{"formula": "CuNi3Al4", "sg": "Im-3m, #229", "xc": "MACE-MPA-0 (machine-learned potential)", "conventional cell volume (Z = 2) [Å³]": 195.8, "volume per atom [Å³]": 12.24}
{"formula": "Bi2S2Se", "sg": "R3m, #160", "xc": "HSE06+D3(BJ)", "conventional cell volume (hexagonal axes) [Å³]": 382.9, "number of atoms in the cell": 15}